First-principles data

HSE06 + spin-orbit coupling gives η-Ta2N3 a undoped Seebeck coefficient (a, 300 K) of 4 μV/K, a undoped Seebeck coefficient (a, 600 K) of 7 μV/K, a undoped Seebeck coefficient (a, 900 K) of 8 μV/K, a undoped Seebeck coefficient (b, 300 K) of 6 μV/K, a undoped Seebeck coefficient (b, 600 K) of 10 μV/K and a undoped Seebeck coefficient (b, 900 K) of 15 μV/K.
r2SCAN + spin-orbit coupling predicts that Sr8P5F (I-4, tetragonal) has a undoped Seebeck coefficient (a, 900 K) of -58 μV/K and a undoped Seebeck coefficient (c, 900 K) of -632 μV/K.
r2SCAN + spin-orbit coupling predicts that stannite-type ZnCu2SiTe4 (remark: The undoped crystal's own electrons and holes change the coefficient by 10 μV/K or more up to 10¹⁹ per cm³ at 600 K and up to 10¹⁹ at 900 K, and the second set's often at heavier doping and lower temperature too. Those values, of which some even have their sign reversed, hang on the gap, and on giving electrons and holes the same relaxation time. r2SCAN usually makes a gap too narrow. HSE06 gives these bands a gap of 0.84 eV) has a undoped Seebeck coefficient (300 K) of -186 μV/K, a undoped Seebeck coefficient (600 K) of -116 μV/K and a undoped Seebeck coefficient (900 K) of -82 μV/K.
r2SCAN + spin-orbit coupling predicts that InGeTe3 (P-31m) (remark: The undoped crystal's own electrons and holes change the coefficient by 10 μV/K or more up to 10¹⁸ per cm³ at 600 K and up to 10¹⁹ at 900 K, and the second set's often at heavier doping and lower temperature too. Those values, of which some even have their sign reversed, hang on the gap, and on giving electrons and holes the same relaxation time. r2SCAN usually makes a gap too narrow. HSE06 gives these bands a gap of 0.78 eV) has a undoped Seebeck coefficient (a, 300 K) of 423 μV/K, a undoped Seebeck coefficient (a, 600 K) of 89 μV/K, a undoped Seebeck coefficient (a, 900 K) of -51 μV/K, a undoped Seebeck coefficient (c, 300 K) of -745 μV/K, a undoped Seebeck coefficient (c, 600 K) of -355 μV/K and a undoped Seebeck coefficient (c, 900 K) of -228 μV/K.
r2SCAN + spin-orbit coupling predicts that PdNi3TiZr2As4 (Pm, monoclinic) (remark: The undoped crystal's own electrons and holes change the coefficient by 10 μV/K or more up to 10²⁰ per cm³ at 300 K, up to 10²¹ at 600 K and up to 10²¹ at 900 K, and the second set's often at heavier doping and lower temperature too. Those values, of which some even have their sign reversed, hang on the overlap, and on giving electrons and holes the same relaxation time. r2SCAN can close a real gap. HSE06 gives these bands no gap) has a undoped Seebeck coefficient (300 K) of -3 μV/K, a undoped Seebeck coefficient (600 K) of -10 μV/K and a undoped Seebeck coefficient (900 K) of -13 μV/K.
HSE06 + spin-orbit coupling gives AlPd2Zr2Sb (I-42d, tetragonal) a undoped Seebeck coefficient (600 K) of -374 μV/K and a undoped Seebeck coefficient (900 K) of -286 μV/K.
HSE06 + spin-orbit coupling gives HfCuGe (I4/mmm) a undoped Seebeck coefficient (a, 300 K) of -3 μV/K, a undoped Seebeck coefficient (a, 600 K) of -5 μV/K, a undoped Seebeck coefficient (a, 900 K) of -7 μV/K, a undoped Seebeck coefficient (c, 300 K) of 1 μV/K, a undoped Seebeck coefficient (c, 600 K) of 4 μV/K and a undoped Seebeck coefficient (c, 900 K) of 9 μV/K.
HSE06 + spin-orbit coupling predicts that Li3RhH4 (Cmcm) has a undoped Seebeck coefficient (600 K) of -158 μV/K and a undoped Seebeck coefficient (900 K) of -92 μV/K.